First-principles data

| Crystal | Symmetry | Case | Method | Remark | Result |
|---|---|---|---|---|---|
| rhodium(001) bonded to Pb-terminated tetragonal perovskite-structured lead titanate (100) | - | - | r2SCAN+rVV10 with HSE06 band edges | - | electron Schottky barrier 1.45 eV |
| Ba2MgB2S6 | C2/m | - | DFT-HSE06 | - | calculated band gap 2.73 eV |
| Nb2TiMo | Fm-3m | - | rSCAN | - | volume per atom 16.9 Å3/atom |
| D019 WIr3 | - | - | r2SCAN+rVV10 | - | formation energy -0.37 eV/atom |
| Ti2ZnC | R-3m | - | DFT-r2SCAN | metallic, and in good metals electrons carry most of the heat | Pugh's ductility index (B/G) 2.85; longitudinal elastic wave velocity (v_l) 6.05 km/s; S-wave velocity V_S 2.96 km/s; average speed of sound 3.32 km/s; Debye temperature 415 K; κ_L,min 1.2 W/m-K |
| Mg3Te2Cl2 | I213 | - | mBEEF | - | harmonic average of the effective mass of holes over crystal directions 0.791 m_0 |
| SiAs2Te4 | R-3m | n-type carriers | HSE06 + SOC | - | absolute Seebeck coefficient S(T = 900 K) at doping level N = 1e+18 cm⁻³ -52 μV/K; absolute Seebeck coefficient S(T = 900 K) at doping level N = 1e+19 cm⁻³ -63 μV/K; absolute Seebeck coefficient S(T = 900 K) at doping level N = 1e+20 cm⁻³ -143 μV/K; absolute Seebeck coefficient S(T = 900 K) at doping level N = 1e+21 cm⁻³ -128 μV/K |
| Cs2PuI4Cl2 | C2/m | - | r2SCAN+U | - | formation energy -1.72 eV/atom |
| Zn3BeTe4 | P-43m | Al on Zn's site | r2SCAN+rVV10 with HSE06 band edges | - | E_ZPL (hole capture, initial charge -1) 1.97 eV; Franck–Condon relaxation energy on hole trapping by the -1 charge state 0.71 eV; emission peak energy for radiative hole capture in charge state -1 1.26 eV; 300 K emission peak width (FWHM) for capture of a VBM hole by the -1 charge state 0.46 eV |
| CuNbPtS4 | I-4 | - | DFT-r2SCAN | - | volume per atom 22.9 Å3/atom |
| Fr3Pt2O4 | Cmcm | - | DFT-r2SCAN | - | effective hole mass along the crystallographic c axis 0.96 m_0; hole effective mass along b 9.2 m_0; hole effective mass along the a axis 19 m_0 |
| Ca3MnN3 | Cmcm | - | DFT-r2SCAN | - | E_above_hull 0.0 meV/atom; cohesive energy (E_coh) 4.45 eV/atom; density ρ 3.39 g/cc |